Compound & Symmetry & Method & States at the Fermi level [per eV per atom] \\
\hline
La₃Ru₂Ga₇ intermetallic & Cmmm, no. 65 & r2SCAN meta-GGA & 0.51 \\
potassium titanium fluoride (K₆TiF₁₂) & R3̄, no. 148 & r2SCAN meta-GGA & 0.65 \\
CrRh2Au & P4/mmm & r2SCAN meta-GGA & 0.80 \\
barium aluminum silicide (Ba₄Al₃Si₅) & P6̄m2, no. 187 & r2SCAN meta-GGA & 0.44 \\
La₂RhZnIn intermetallic & P2₁/m, no. 11 & r2SCAN meta-GGA & 0.47 \\
Cu₂AuAsSe₄ & I4̄2m, no. 121 & r2SCAN meta-GGA & 0.15 \\
Ca₄AuAl intermetallic & P2₁/m, no. 11 & r2SCAN meta-GGA & 0.68 \\
BaPt₃Ga₅ intermetallic & Cmcm, no. 63 & r2SCAN meta-GGA & 0.37 \\
VRh3 & Pm-3m & r2SCAN meta-GGA & 0.52 \\
ScRhSn₄ intermetallic & I4/mcm, no. 140 & r2SCAN meta-GGA & 0.36 \\
W₂MoAl₈ intermetallic & C2/m, no. 12 & r2SCAN meta-GGA & 0.052 \\
YFe₆Ga₆ intermetallic & Immm, no. 71 & r2SCAN meta-GGA & 0.42 \\
Ti2MnRh & P4/mmm & r2SCAN meta-GGA & 0.19 \\
La2Zn3GaAl4 & P-4m2 & r2SCAN meta-GGA & 0.25 \\
molybdenum cobalt silicide (Mo₁₂CoSi₃) & Pmmm, no. 47 & r2SCAN meta-GGA & 0.52 \\
Zr3N2S & P63/mmc & r2SCAN meta-GGA & 0.26 \\
MgNi2O4 & Cmcm & r2SCAN+U & 0.19 \\
Zr₂MoFe₃ intermetallic & R3̄m, no. 166 & r2SCAN meta-GGA & 0.76 \\
molybdenum antimonide (Mo₅Sb₄) & I4/m, no. 87 & r2SCAN meta-GGA & 0.56 \\
Ta₂FeCo₉ intermetallic & P4/mmm, no. 123 & r2SCAN meta-GGA & 0.46 \\
Ag₅Ge₂O₆ & P3̄1m, no. 162 & r2SCAN meta-GGA & 0.13 \\
Hf₂CrPd₉ intermetallic & P4/mmm, no. 123 & r2SCAN meta-GGA & 0.40 \\
plutonium antimonide & P4/mmm, no. 123 & r2SCAN+rVV10 & 0.78 \\
Fe2NiAu & P4/mmm & r2SCAN meta-GGA & 0.43 \\